First-principles data

When rhombohedral AgIr3Sr2 in R-3m is calculated with DFT (PBEsol), the lowest Γ-point phonon frequency excluding acoustic modes (imaginary reported as negative) is 63.81 cm⁻¹.
When the silicon vacancy (V_Si) in burpalite (CaF2Na2O7Si2Zr) (site 4e at 0.35 0.62 0.83) is calculated with r²SCAN with HSE06 band edges (remark: further charges may be stable), the transition level ε(2+/3+) measured from the VBM is 0.69 eV, the transition level ε(2+/3+) measured down from the CBM is 6.04 eV, the transition level ε(+/2+) measured from the VBM is 1.14 eV, the transition level ε(+/2+) measured down from the CBM is 5.59 eV, the transition level ε(0/+) measured from the VBM is 2.17 eV and the donor ionization energy (0/+) is 4.56 eV.
When the carbon interstitial (C_i) in monoclinic Al7BN8 in Cm is calculated with HSE06 hybrid DFT, the zero-phonon line for electron capture in charge state +1 is 2.59 eV, the relaxation energy for electron capture in charge state +1 is 1.28 eV, the average phonon energy for electron capture in charge state +1 is 104 meV and the lower bound on the Huang–Rhys factor S for electron capture in charge state +1 is 12.3.
When monoclinic IrPtSbSiSn in P2_1 (no spin) is calculated with r²SCAN+rVV10, the V/N is 19.2 Å³ per atom.
When tetragonal magnesium dicarbide in P4_2/mnm is calculated with GW (G0W0 from r²SCAN), the theoretical bandgap energy is 4.62 eV.
When Li2CrCl4 in C2/m is calculated with r²SCAN+U, the bulk modulus divided by modulus of rigidity is 1.61, the longitudinal sound velocity is 4.22 km s⁻¹, the transverse speed of sound is 2.46 km s⁻¹, the average elastic wave velocity v_m is 2.73 km s⁻¹, the Debye temperature (Θ_D) is 300 K and the minimum phonon thermal conductivity is 0.69 W/m-K.
When monoclinic PdPtSe4 in P2_1/c (+4.5% biaxial strain in the (001) plane, other dimensions held) is calculated with rVV10, the theoretical bandgap energy is 0.00 eV.
We ran HSE06 hybrid DFT on trigonal F9Hg2MgTl3 in P-3m1 and found that its theoretical minimum direct band gap is 4.70 eV, its theoretical SOC-corrected band gap is 4.49 eV and its theoretical E_g^dir (with SOC) is 4.53 eV.